Calculated properties

When monoclinic Ba1 K1 O7 Si2 Y1 (P2_1/c) is calculated with r2SCAN + spin-orbit coupling, the energy separation of the spin-split valence bands is 0.00 meV, the α (VB spin splitting) is 0.00 eV Å, the conduction band spin-splitting energy is 0.00 meV and the spin-splitting coefficient α for conduction electrons is 0.00 eV Å.

When orthorhombic Au2 Se4 Sn1 Sr1 (I222) is calculated with r2SCAN+rVV10, the nearest-neighbour bond length d(Au–Se) is 2.44 Å, the nearest-neighbour bond length d(Sn–Se) is 2.56 Å and the nearest-neighbour bond length d(Sr–Se) is 3.18 Å.